DFT results

At the DFT-HSE06 level, C$_{3}$H$_{11}$AlOSi [No. 15] shows a calculated E$_{gap}$ of 6.6 eV.